* Ga₃AsS₃ [Cm]: r2SCAN meta-GGA (remark: signs depend on the cell's orientation) electro-optic coefficient r53 1.21 pm/V, electro-optic coefficient r13 -1.19 pm/V, electro-optic coefficient r62 -0.45 pm/V, electro-optic coefficient r21 -0.07 pm/V